DFT results

PET-OMAD-S (machine-learned potential) run on Al2CdTe4 in P-42m finished: volume of the unit cell (Z = 1) = 221.7 Å³